At the r²SCAN level, Pd3Cu2Sn (space group Cmmm) shows a color coordinate L* of 81, an a* of -1, a CIELAB yellow-blue coordinate b* of 7 and a C* of 7. At the r²SCAN level, Ba2Au4ZnGa3 (space group P-4m2) shows a color coordinate L* of 85, an a* of 0.00, a CIELAB yellow-blue coordinate b* of 1 and a C* of 1.